[r2SCAN] MgZnS2 (space group Pmn21), at 300 K: lattice thermal conductivity κL of an individual 100 nm crystallite along the a axis = 8.9 W m⁻¹ K⁻¹, κL along b in a single 100 nm grain = 5.3 W m⁻¹ K⁻¹, single-grain lattice thermal conductivity κl (c axis, 100 nm grain) = 7.4 W m⁻¹ K⁻¹
[r2SCAN] Eu2BrClF2 (space group P4mm, No. 99), T = 600 K: lattice thermal conductivity κL of an individual 100 nm crystallite along the a axis = 1.1 W m⁻¹ K⁻¹, κL along b in a single 100 nm grain = 1.1 W m⁻¹ K⁻¹, single-grain lattice thermal conductivity κl (c axis, 100 nm grain) = 0.56 W m⁻¹ K⁻¹
[r2SCAN] Be3P2 (space group P42/nmc, No. 137), T = 600 K: lattice thermal conductivity κL of an individual 100 nm crystallite along the a axis = 6.7 W m⁻¹ K⁻¹, κL along b in a single 100 nm grain = 6.7 W m⁻¹ K⁻¹, single-grain lattice thermal conductivity κl (c axis, 100 nm grain) = 5.0 W m⁻¹ K⁻¹
[r2SCAN+rVV10] Sr3Ge2P4 (space group P21/c, No. 14), T = 600 K: lattice thermal conductivity κL of an individual 100 nm crystallite along the a axis = 1.6 W m⁻¹ K⁻¹, κL along b in a single 100 nm grain = 1.5 W m⁻¹ K⁻¹, single-grain lattice thermal conductivity κl (c axis, 100 nm grain) = 1.9 W m⁻¹ K⁻¹
[r2SCAN+rVV10] ThTe3 (space group P21/m, No. 11), T = 600 K: lattice thermal conductivity κL of an individual 100 nm crystallite along the a axis = 0.84 W m⁻¹ K⁻¹, κL along b in a single 100 nm grain = 1.0 W m⁻¹ K⁻¹, single-grain lattice thermal conductivity κl (c axis, 100 nm grain) = 0.20 W m⁻¹ K⁻¹
[r2SCAN+rVV10] SrGe2P2 (space group R-3m, No. 166), T = 600 K: lattice thermal conductivity κL of an individual 100 nm crystallite along the a axis = 2.9 W m⁻¹ K⁻¹, κL along b in a single 100 nm grain = 2.9 W m⁻¹ K⁻¹, single-grain lattice thermal conductivity κl (c axis, 100 nm grain) = 1.3 W m⁻¹ K⁻¹
[r2SCAN] InGaTeO6 (space group P-31c), at 600 K: lattice thermal conductivity κL of an individual 100 nm crystallite along the a axis = 4.8 W m⁻¹ K⁻¹, κL along b in a single 100 nm grain = 4.8 W m⁻¹ K⁻¹, single-grain lattice thermal conductivity κl (c axis, 100 nm grain) = 4.4 W m⁻¹ K⁻¹
[r2SCAN] LaNbO4 (space group P2/c, No. 13), T = 300 K: lattice thermal conductivity κL of an individual 100 nm crystallite along the a axis = 3.7 W m⁻¹ K⁻¹, κL along b in a single 100 nm grain = 3.1 W m⁻¹ K⁻¹, single-grain lattice thermal conductivity κl (c axis, 100 nm grain) = 4.2 W m⁻¹ K⁻¹
[r2SCAN] ZnGa2Se3S (space group P1), at 600 K: lattice thermal conductivity κL of an individual 100 nm crystallite along the a axis = 2.4 W m⁻¹ K⁻¹, κL along b in a single 100 nm grain = 2.5 W m⁻¹ K⁻¹, single-grain lattice thermal conductivity κl (c axis, 100 nm grain) = 3.0 W m⁻¹ K⁻¹
[r2SCAN+rVV10] Bi3InSn2Se8 (space group C2/m, No. 12), T = 300 K: lattice thermal conductivity κL of an individual 100 nm crystallite along the a axis = 0.69 W m⁻¹ K⁻¹, κL along b in a single 100 nm grain = 1.3 W m⁻¹ K⁻¹, single-grain lattice thermal conductivity κl (c axis, 100 nm grain) = 0.53 W m⁻¹ K⁻¹
[r2SCAN] BiAsO4 (space group I41/a), at 300 K: lattice thermal conductivity κL of an individual 100 nm crystallite along the a axis = 2.4 W m⁻¹ K⁻¹, κL along b in a single 100 nm grain = 2.4 W m⁻¹ K⁻¹, single-grain lattice thermal conductivity κl (c axis, 100 nm grain) = 1.7 W m⁻¹ K⁻¹
[r2SCAN+rVV10] AuTe2S (space group P-1, No. 2), T = 300 K (remark: metallic, and in good metals electrons carry most of the heat; the lattice part leaves out scattering by electrons, so may be too high): lattice thermal conductivity κL of an individual 100 nm crystallite along the a axis = 1.4 W m⁻¹ K⁻¹, κL along b in a single 100 nm grain = 0.84 W m⁻¹ K⁻¹, single-grain lattice thermal conductivity κl (c axis, 100 nm grain) = 0.49 W m⁻¹ K⁻¹
[r2SCAN+rVV10] CdSnAsP (space group R3m, No. 160), T = 300 K (remark: metallic, and in good metals electrons carry most of the heat; the lattice part leaves out scattering by electrons, so may be too high): lattice thermal conductivity κL of an individual 100 nm crystallite along the a axis = 5.3 W m⁻¹ K⁻¹, κL along b in a single 100 nm grain = 5.3 W m⁻¹ K⁻¹, single-grain lattice thermal conductivity κl (c axis, 100 nm grain) = 2.8 W m⁻¹ K⁻¹
[r2SCAN+U] NiCo2SiO4 (space group Cm, No. 8), T = 600 K: lattice thermal conductivity κL of an individual 100 nm crystallite along the a axis = 2.5 W m⁻¹ K⁻¹, κL along b in a single 100 nm grain = 4.0 W m⁻¹ K⁻¹, single-grain lattice thermal conductivity κl (c axis, 100 nm grain) = 2.6 W m⁻¹ K⁻¹
[r2SCAN] Ba5Pt2O9 (space group P321, No. 150), T = 600 K: lattice thermal conductivity κL of an individual 100 nm crystallite along the a axis = 0.86 W m⁻¹ K⁻¹, κL along b in a single 100 nm grain = 0.86 W m⁻¹ K⁻¹, single-grain lattice thermal conductivity κl (c axis, 100 nm grain) = 1.3 W m⁻¹ K⁻¹
[r2SCAN+rVV10] Er(OH)2Cl (space group P21/m, No. 11), T = 300 K: lattice thermal conductivity κL of an individual 100 nm crystallite along the a axis = 3.5 W m⁻¹ K⁻¹, κL along b in a single 100 nm grain = 6.2 W m⁻¹ K⁻¹